Crystal	Symmetry	Theory	Heat capacity at constant pressure at room temperature (r2SCAN) [J/(mol K)]
SrLaGa3O7	Cmm2	r2SCAN, quasi-harmonic to first order, at constant pressure, with the electrons' part, if any	236
Zn3InAlO6	R3m	r2SCAN, quasi-harmonic to first order, at constant pressure, with the electrons' part, if any	212
RhGe	Pnma	r2SCAN, quasi-harmonic to first order, at constant pressure, with the electrons' part, if any	48.6
Nb3Se2	I4/mmm	r2SCAN+rVV10, quasi-harmonic to first order, at constant pressure, with the electrons' part, if any	119.5